Calculated properties

Q: What does PET-OMat-S (machine-learned potential) give for NiPd3Al4Pb4 (space group P-43m)?
A: The volume of the conventional unit cell is 252.1 Å³ and the number of atoms in the cell is 12.

Q: What does GFN1-xTB (tight binding) give for Co3NiSi8 (space group Cmmm)?
A: The volume of the conventional unit cell (Z = 2) is 333.4 Å³.

Task: estimate the SevenNet-l3i5 (machine-learned potential) result for L12 TaCo3 (space group Pm-3m).
Answer: volume of the conventional unit cell 48.27 Å³ and number of atoms in the cell 4

Task: estimate the rev-vdW-DF2 result for Zn4SnSe4Te (space group R3m).
Answer: volume of the conventional unit cell (hexagonal axes) 642.1 Å³, number of atoms in the cell 30 and volume per atom 21.40 Å³